Simulation summary

- Ag$_2$EuSrSb$_2$ (P$\bar{3}$m1, #164): r2SCAN+rVV10 plasma frequency 1.14 eV, rms Fermi velocity 3.72 ×10⁵ m/s, resistivity times mean free path 147 ×10⁻¹⁶ Ω m², lowest plasma frequency 0.14 eV, highest plasma frequency 1.40 eV, resistivity times mean free path along best axis 98.9 ×10⁻¹⁶ Ω m²
- ordered PdAl$_{0.5}$Ga$_{0.5}$ (P4/mmm, #123), superlattice with 2/2 periodicity: r2SCAN energy of formation -0.73 eV per atom
- ordered W$_{0.75}$Mo$_{0.25}$TeSe (P3m1, #156): r2SCAN+rVV10 mean electron mass 0.71 electron masses
- AcCuGa6 (P4/mmm): r2SCAN volume 19.2 Å³ per atom
- Ag$_5$PS$_4$Cl$_2$ (Amm2, #38), hole carriers: r2SCAN with spin–orbit coupling Seebeck coefficient at 300 K (doping 1e+18 per cm³) 647 μV/K, Seebeck coefficient at 300 K (doping 1e+19 per cm³) 449 μV/K, Seebeck coefficient at 300 K (doping 1e+20 per cm³) 253 μV/K, Seebeck coefficient at 300 K (doping 1e+21 per cm³) 82 μV/K
- In$_2$Sc$_{13}$ (P$\bar{1}$, #2): r2SCAN net moment 0.29 μB per atom
- H4SnNBr3 (R3): LAK energy of formation -0.75 eV per atom
- RhAlF$_6$ (R$\bar{3}$, #148): r2SCAN volume 11.1 Å³ per atom